We ran r2SCAN on Ni4CoRh4 in I4/mmm and found that its net magnetic moment is 8.05 μB per formula unit.
We ran r2SCAN on MoTc2C2 in P-6m2 and found that its net moment per formula unit is 0.00 μB.
When GaPt4Cr3 in Cmmm is calculated with r2SCAN, the total magnetic moment per formula unit is 0.00 Bohr magnetons.
When Sn2MoS6 in C2/m is calculated with r2SCAN+rVV10 (remark: another spin order may be lower), the total magnetic moment per formula unit is 1.69 μB.
We ran r2SCAN on Hf3Ge2 in P4/mbm and found that its total magnetic moment is 0.00 μB per formula unit.
We ran r2SCAN+rVV10 on ThSbN in P4/nmm and found that its magnetic moment per formula unit is 0.00 μB.
When monoclinic V2O3 is calculated with r2SCAN+U (remark: the magnetic order is undecided), the magnetic moment is 0.00 μB/formula unit.
When KB2F7 in Pa-3 is calculated with r2SCAN, the net magnetic moment is 0.00 μB per formula unit.